First-principles data

compound  space group  lab value  functional  remark  result
Pb6O10B3F  Pbcm  -  DFT-r2SCAN  -  energy above hull (E_hull) 2 meV per atom; E_coh per atom 5.13 eV/atom; density 7.32 g/cm^3; ΔE_f with SOC -1.809 eV/atom
NiLi6O4  Pmmn  -  r²SCAN+U  -  energy above hull (E_hull) 38 meV per atom; density 2.81 g/cm^3
Rb2RhF8  C2/m  -  DFT-r2SCAN  -  energy above hull (E_hull) 40 meV per atom; E_coh per atom 3.29 eV/atom; density 3.21 g/cm^3
Ba2PrSbO6  R-3  Ba2PrSbO6 (Fm-3m): density = 6.676 g/cm³  DFT-r2SCAN  4f levels left out  energy above hull (E_hull) 0.0 meV per atom; density 6.57 g/cm^3; ΔE_f with SOC -2.824 eV/atom
YNbON2  Pmc21  -  DFT-r2SCAN  -  energy above hull (E_hull) 64 meV per atom; E_coh per atom 6.69 eV/atom; density 5.75 g/cm^3
Sr7PoBr12  R-3  -  r²SCAN+rVV10  -  energy above hull (E_hull) 84 meV per atom; E_coh per atom 3.97 eV/atom; density 3.65 g/cm^3; ΔE_f with SOC -2.259 eV/atom
Mg2CaSrF8  I-4  -  DFT-r2SCAN  -  energy above hull (E_hull) 67 meV per atom; E_coh per atom 5.17 eV/atom; density 3.42 g/cm^3
Tl2YPuS4  P2/m  -  r²SCAN+rVV10  -  energy above hull (E_hull) 1 meV per atom; E_coh per atom 4.76 eV/atom; density 6.85 g/cm^3; ΔE_f with SOC -1.577 eV/atom